Computed values

According to r2SCAN+rVV10, Sr2PbSnSe4 [P2/m] has a NN Sn–Se separation of 3.06 angstrom, a NN Pb–Se separation of 3.09 angstrom and a NN Sr–Se separation of 3.09 angstrom. At the r2SCAN+rVV10 level, Be2SnSiAs4 [I-4] shows an area fraction of {001} facets in the Wulff shape of 0.8 %. According to r2SCAN+rVV10 with HSE06 band edges, a La-for-Hg substitution (LaHg) in CdHg₂MgTe₄ [I4̄2m, No. 121] (in the growth that favours it most) has a formation energy with the Fermi level at midgap of 1.33 eV. At the PBEsol+SOC level, Ru₈W [I4/mmm, No. 139] shows a calculated Eg of 0.00 eV. At the DFT-r2SCAN level, CsLuB₄H₁₆ [I4₁/a, No. 88] shows a me* of 1.90 mₑ. According to r2SCAN+U, ZnFeTi(PO4)3 [R3c] has a bulk modulus of 146 GPa. According to DFT-PBEsol, Cu4TlIn3Te8 [C2] has an average bond length from In to its 4 closest atoms of 2.821 angstrom and an average bond length from Tl to its 4 closest atoms of 2.882 angstrom. At the DFT-r2SCAN level, Ga₃Ir(111) [P4₂/mnm, No. 136] (outermost layer Ga, subsurface half a layer of Ga and 2 Ga) shows a surface formation energy of 0.85 J/m^2. At the DFT-r2SCAN level, Os₃La₃O₁₁ [Pn3̄, No. 201] shows an elastic shear modulus of 83 GPa and a modulus of elasticity of 215 GPa. At the DFT-r2SCAN level, Ga₂CrSc₆ [P6̄2m, No. 189] shows a magnitude of e²qQ/h at the Ga site of 46.3 MHz and a Ga NQR frequency ν_NQR (highest line) of 23.2 MHz. At the DFT-r2SCAN level, Y2Ga3 [Fdd2] shows an Im ε_inter at ħω = 3 eV of 14 and an Im ε_inter at ħω = 5 eV of 9.1. At the DFT-HSE06 level, a complex of the Si vacancy and a P-for-Si substitution (VSi–PSi) in β-Si₃N₄ (remark: the host may rearrange around P_Si–v_Si(-1); P_Si–v_Si can rearrange into a lower defect; v_Si can rearrange into a lower defect) shows a pairing energy for P_Si (q = +1) + V_Si (q = -2) -> (P_Si–V_Si) (q = -1) (positive = bound) of 2.00 eV.